DFT results

DFT (r2SCAN) predicts that Sc4NbRu5 (space group P4/mmm) has a unscreened plasma energy of free electrons of 5.74 eV, a least unscreened plasma energy over polarisations of 4.70 eV, a lowest plasmon of 11.24 eV, a sunlight absorbed by an opaque piece of 43 %, a daylight through a 10 nm film of 25 % and a width of hyperbolic range of 0.00 eV.

DFT (r2SCAN) gives Sc4 Se3 Te1 (space group Pmmm) a unscreened plasma energy of free electrons of 4.55 eV, a least unscreened plasma energy over polarisations of 3.61 eV, a lowest plasmon of 2.24 eV, a width of clear window above plasmon of 0.00 eV, a plasmonic quality −ε1/ε2 at 633 nm of 0.91 and a sunlight absorbed by an opaque piece of 44 %.